Computed values

## cubic ZrFeIrAl in F-43m
r²SCAN results
maximum thickness-shear-mode (TSM) coupling coefficient k²: 0.5 %
maximum effective transverse piezoelectric stress constant of a clamped thin film: 0.50 C m⁻²
highest figure of merit for piezoelectric energy harvesting: 0.65 GPa

## monoclinic MgCrP2O7 in C2
r2SCAN+U results
Néel transition temperature: 4.8 K
magnetic ordering temperature in the mean-field approximation: 6.6 K
Weiss temperature: 2.9 K
bandwidth of spin-wave excitations: 1.5 meV
maximum spin-wave velocity: 0.31 km/s
smallest spin wave velocity: 0.11 km/s

## RbCuNpSe3 in Cmcm
r2SCAN+rVV10 results
separation of the two highest valence bands in the VBM spin channel: 0.00 eV

## orthorhombic HgCl2(2 1 1) surface in Pnma
r2SCAN+rVV10 results
surface energy γ: 0.22 J m-2

## Ru3RhAl4 in I4/mmm, (100) surface, 8.4 Å film
HSE06 results
calculated band gap Eg: 0.00 eV

## Lu2Ni2In in Cmmm
r²SCAN results
calculated band gap Eg: 0.00 eV

## orthorhombic CaMg6In6 in Immm
r²SCAN results
Fermi-level density of states: 0.31 per eV per atom

## orthorhombic Pd4Sn in Fdd2
r²SCAN results
real relative permittivity (n² − k²) at 633 nm: -6.4
ε″(633 nm): 18

## hexagonal Ca6Cu6BiSbP4 in P-6
r2SCANh results
ρ_calc: 4.88 g/cm3
energy above the convex hull of competing phases: 48 meV/atom

## Hf2ZrCo4As4 in Pm
r²SCAN results
plasma frequency: 1.08 eV
rms Fermi velocity ⟨v_F²⟩^(1/2): 1.53 ×10⁵ m/s
λ × ρ0: 67.0 ×10⁻¹⁶ Ω m²
smallest principal plasma frequency: 0.64 eV
maximum plasma frequency: 1.31 eV
ρ × λ (best axis): 49.3 ×10⁻¹⁶ Ω m²

## orthorhombic Y2Co5Ni5 in Pmmm
r²SCAN results
calculated band gap Eg: 0.00 eV

## HfZrS4 in C2/m, at 300 K
r2SCAN+rVV10 results
median phonon mean free path for heat conduction: 75 nm
median vg (heat carriers): 3.2 km/s
median τ of heat-carrying phonons: 25 ps